Calculated properties

K2Y2USe6 (C2/m) by r2SCAN+rVV10 → formation enthalpy -1.90 eV/atom
NbSnPtS6 (P3m1) by r2SCAN+rVV10 → formation enthalpy -0.76 eV/atom
ordered Ga0.2Al0.8P (I-4) by PET-MAD-S 1.6 (machine-learned potential) → formation enthalpy -0.69 eV/atom
Sr2Pd6AlP (R-3m) by r2SCAN → formation enthalpy -0.77 eV/atom
PdAuS2 (R-3m) by r2SCAN → formation enthalpy -0.20 eV/atom
Ca8AsP3Br4 (R-3m) by r2SCAN+rVV10 → formation enthalpy -1.80 eV/atom
Ag8In (I4/mmm) by r2SCAN+D3(BJ)-ATM → formation enthalpy -0.03 eV/atom
Pd3Au4 (Immm) by r2SCAN+rVV10 → formation enthalpy -0.10 eV/atom
NbAgCu4 (F-43m) by r2SCAN+SOC → formation enthalpy 0.10 eV/atom
MoFeSi (F-43m) by r2SCAN+rVV10 → formation enthalpy -0.22 eV/atom
BaAs2F8 (C2/m) by r2SCAN+rVV10 → formation enthalpy -2.79 eV/atom
Sc4CoGa3 (Pmm2) by PET-OMat-S (machine-learned potential) → formation enthalpy -0.52 eV/atom